AuLa3Pd8 (R3m) by DFT (r2SCAN) → energy above the convex hull 28 meV/atom, cohesion energy 4.79 eV/atom, Fermi-level density of states 0.30 per eV per atom, Sommerfeld parameter γ from the bare DOS at E_F 8.5 mJ/(mol K²), ρ 10.49 g/cm^3, E_form (SOC) -0.785 eV/atom
CaPtSb (P-6m2) by DFT (r2SCAN) → energy above the convex hull 51 meV/atom, cohesion energy 4.47 eV/atom, Fermi-level density of states 0.38 per eV per atom, Sommerfeld parameter γ from the bare DOS at E_F 2.73 mJ/(mol K²), ρ 8.20 g/cm^3, E_form (SOC) -1.006 eV/atom
Au2CLa6O (P2_1/c) by DFT (r2SCAN) → energy above the convex hull 0.0 meV/atom, cohesion energy 5.15 eV/atom, Fermi-level density of states 0.60 per eV per atom, Sommerfeld parameter γ from the bare DOS at E_F 14.2 mJ/(mol K²), ρ 7.97 g/cm^3, E_form (SOC) -1.082 eV/atom
RbAmS4 (P4/nbm) by r2SCAN+rVV10 → energy above the convex hull 2 meV/atom, cohesion energy 3.91 eV/atom, Fermi-level density of states 0.46 per eV per atom, Sommerfeld parameter γ from the bare DOS at E_F 6.48 mJ/(mol K²), ρ 5.15 g/cm^3, E_form (SOC) -1.305 eV/atom
HfP2Zr2 (P4/mbm) by DFT (r2SCAN) → energy above the convex hull 52 meV/atom, cohesion energy 6.20 eV/atom, Fermi-level density of states 0.26 per eV per atom, Sommerfeld parameter γ from the bare DOS at E_F 3.10 mJ/(mol K²), ρ 7.95 g/cm^3, E_form (SOC) -1.303 eV/atom
V3Fe2Ru2 (R-3m) by DFT (r2SCAN) → energy above the convex hull 87 meV/atom, cohesion energy 5.31 eV/atom, Fermi-level density of states 0.95 per eV per atom, Sommerfeld parameter γ from the bare DOS at E_F 15.75 mJ/(mol K²), ρ 8.55 g/cm^3
Fe6RhIr3 (P21/m) by DFT (r2SCAN) → energy above the convex hull 17 meV/atom, cohesion energy 5.66 eV/atom, Fermi-level density of states 0.44 per eV per atom, Sommerfeld parameter γ from the bare DOS at E_F 10.3 mJ/(mol K²), ρ 12.74 g/cm^3, E_form (SOC) -0.173 eV/atom
Zr2MnSi2 (C2/m) by DFT (r2SCAN) → energy above the convex hull 45 meV/atom, cohesion energy 5.60 eV/atom, Fermi-level density of states 0.39 per eV per atom, Sommerfeld parameter γ from the bare DOS at E_F 4.60 mJ/(mol K²), ρ 5.80 g/cm^3
WMnRh2 (P4/mmm) by DFT (r2SCAN) → energy above the convex hull 131 meV/atom, cohesion energy 5.70 eV/atom, Fermi-level density of states 0.77 per eV per atom, Sommerfeld parameter γ from the bare DOS at E_F 7.24 mJ/(mol K²), ρ 13.13 g/cm^3, E_form (SOC) -0.173 eV/atom
CaGa6Mg2 (P6/mmm) by DFT (r2SCAN) → energy above the convex hull 86 meV/atom, cohesion energy 2.73 eV/atom, Fermi-level density of states 0.34 per eV per atom, Sommerfeld parameter γ from the bare DOS at E_F 7.29 mJ/(mol K²), ρ 4.75 g/cm^3
VAlAsO (P4/nmm) by DFT (r2SCAN) → energy above the convex hull 578 meV/atom, cohesion energy 4.65 eV/atom, Fermi-level density of states 0.38 per eV per atom, Sommerfeld parameter γ from the bare DOS at E_F 3.60 mJ/(mol K²), ρ 5.16 g/cm^3
AuZn (P2/m) by DFT (r2SCAN) → energy above the convex hull 10 meV/atom, cohesion energy 2.67 eV/atom, Fermi-level density of states 0.22 per eV per atom, Sommerfeld parameter γ from the bare DOS at E_F 1.06 mJ/(mol K²), ρ 13.95 g/cm^3, E_form (SOC) -0.228 eV/atom; vs measured: AuZn (Pm-3m): formation enthalpy = -46.1 kJ/mol (298 K)
Ba3Ga4In (C2/m) by DFT (r2SCAN) → energy above the convex hull 103 meV/atom, cohesion energy 2.96 eV/atom, Fermi-level density of states 0.52 per eV per atom, Sommerfeld parameter γ from the bare DOS at E_F 9.84 mJ/(mol K²), ρ 5.35 g/cm^3
GaNi4Ta (C2/m) by DFT (r2SCAN) → energy above the convex hull 84 meV/atom, cohesion energy 5.18 eV/atom, Fermi-level density of states 0.43 per eV per atom, Sommerfeld parameter γ from the bare DOS at E_F 6.06 mJ/(mol K²), ρ 11.12 g/cm^3, E_form (SOC) -0.282 eV/atom
Cu5Sn (F-43m) by DFT (r2SCAN) → energy above the convex hull 89 meV/atom, cohesion energy 3.70 eV/atom, Fermi-level density of states 0.41 per eV per atom, Sommerfeld parameter γ from the bare DOS at E_F 5.76 mJ/(mol K²), ρ 9.04 g/cm^3, E_form (SOC) 0.091 eV/atom
SrNb5Se8 (C2/m) by DFT (r2SCAN) → energy above the convex hull 110 meV/atom, cohesion energy 4.99 eV/atom, Fermi-level density of states 0.25 per eV per atom, Sommerfeld parameter γ from the bare DOS at E_F 8.4 mJ/(mol K²), ρ 6.68 g/cm^3
In5Mg4Pd2 (P2/m) by DFT (r2SCAN) → energy above the convex hull 15 meV/atom, cohesion energy 2.81 eV/atom, Fermi-level density of states 0.32 per eV per atom, Sommerfeld parameter γ from the bare DOS at E_F 8.4 mJ/(mol K²), ρ 6.37 g/cm^3
IrLa3Rh2 (C2/m) by DFT (r2SCAN) → energy above the convex hull 0.0 meV/atom, cohesion energy 5.78 eV/atom, Fermi-level density of states 0.34 per eV per atom, Sommerfeld parameter γ from the bare DOS at E_F 4.86 mJ/(mol K²), ρ 9.07 g/cm^3, E_form (SOC) -0.795 eV/atom
CaPd5Si (P4/mmm) by DFT (r2SCAN) → energy above the convex hull 47 meV/atom, cohesion energy 4.53 eV/atom, Fermi-level density of states 0.23 per eV per atom, Sommerfeld parameter γ from the bare DOS at E_F 3.71 mJ/(mol K²), ρ 8.74 g/cm^3
Au6BaSr2 (P6/mmm) by DFT (r2SCAN) → energy above the convex hull 10 meV/atom, cohesion energy 3.70 eV/atom, Fermi-level density of states 0.30 per eV per atom, Sommerfeld parameter γ from the bare DOS at E_F 6.30 mJ/(mol K²), ρ 10.39 g/cm^3, E_form (SOC) -0.777 eV/atom
MgNi6P4 (P-6m2) by DFT (r2SCAN) → energy above the convex hull 26 meV/atom, cohesion energy 4.47 eV/atom, Fermi-level density of states 0.47 per eV per atom, Sommerfeld parameter γ from the bare DOS at E_F 12.3 mJ/(mol K²), ρ 6.41 g/cm^3
Al12Au7Ba2 (P-6) by DFT (r2SCAN) → energy above the convex hull 67 meV/atom, cohesion energy 3.88 eV/atom, Fermi-level density of states 0.32 per eV per atom, Sommerfeld parameter γ from the bare DOS at E_F 15.5 mJ/(mol K²), ρ 8.14 g/cm^3, E_form (SOC) -0.523 eV/atom
As4NiPd3Ti2Zr (Pm) by DFT (r2SCAN) → energy above the convex hull 30 meV/atom, cohesion energy 4.74 eV/atom, Fermi-level density of states 0.15 per eV per atom, Sommerfeld parameter γ from the bare DOS at E_F 3.7 mJ/(mol K²), ρ 7.80 g/cm^3
GaPdPt2 (P4/mmm) by DFT (r2SCAN) → energy above the convex hull 33 meV/atom, cohesion energy 5.03 eV/atom, Fermi-level density of states 0.86 per eV per atom, Sommerfeld parameter γ from the bare DOS at E_F 8.08 mJ/(mol K²), ρ 15.86 g/cm^3, E_form (SOC) -0.441 eV/atom